Calculated properties

Calculations on Fe11Si5 (Pm-3m) with r2SCAN meta-GGA yield a distance to the convex hull of 64 meV per atom, an E_coh per atom of 4.83 eV/atom, a DOS at the Fermi level of 0.53 per eV per atom, a bare electronic specific heat coefficient γ of 20.0 mJ/(mol K²) and a ρ of 7.39 g/cm³.
Calculations on TaVNi14 (P4/mmm) with r2SCAN meta-GGA yield a distance to the convex hull of 31 meV per atom, an E_coh per atom of 4.97 eV/atom, a DOS at the Fermi level of 0.84 per eV per atom, a bare electronic specific heat coefficient γ of 31.8 mJ/(mol K²), a ρ of 9.93 g/cm³ and a ΔEf with SOC of -0.111 eV/atom.
With r2SCAN meta-GGA, we obtain for In3Ga7Sn2 (P2/m) a distance to the convex hull of 141 meV per atom, an E_coh per atom of 2.66 eV/atom, a DOS at the Fermi level of 0.43 per eV per atom, a bare electronic specific heat coefficient γ of 12.0 mJ/(mol K²), a ρ of 6.49 g/cm³ and a ΔEf with SOC of 0.142 eV/atom.
With r2SCAN+rVV10, we obtain for Na2AgPuBr8 (P2/m) a distance to the convex hull of 60 meV per atom, an E_coh per atom of 3.03 eV/atom, a DOS at the Fermi level of 0.21 per eV per atom, a bare electronic specific heat coefficient γ of 6.0 mJ/(mol K²), a ρ of 4.72 g/cm³ and a ΔEf with SOC of -1.280 eV/atom.
Calculations on ScAg2Zn2 (Cm) with r2SCAN meta-GGA yield a distance to the convex hull of 67 meV per atom, an E_coh per atom of 2.74 eV/atom, a DOS at the Fermi level of 0.29 per eV per atom, a bare electronic specific heat coefficient γ of 3.40 mJ/(mol K²) and a ρ of 7.79 g/cm³.
Calculations on Zr2CuAg (Pmma) with r2SCAN meta-GGA yield a distance to the convex hull of 54 meV per atom, an E_coh per atom of 4.63 eV/atom, a DOS at the Fermi level of 0.58 per eV per atom, a bare electronic specific heat coefficient γ of 5.44 mJ/(mol K²) and a ρ of 7.83 g/cm³.
Calculations on MgNiSi (Pnma) with r2SCAN meta-GGA yield a distance to the convex hull of 0.0 meV per atom, an E_coh per atom of 4.11 eV/atom, a DOS at the Fermi level of 0.36 per eV per atom, a bare electronic specific heat coefficient γ of 2.58 mJ/(mol K²) and a ρ of 4.37 g/cm³.
Calculations on Cr2Co3Zn (P4/mmm) with r2SCAN meta-GGA yield a distance to the convex hull of 165 meV per atom, an E_coh per atom of 3.63 eV/atom, a DOS at the Fermi level of 0.59 per eV per atom, a bare electronic specific heat coefficient γ of 8.40 mJ/(mol K²) and a ρ of 8.40 g/cm³.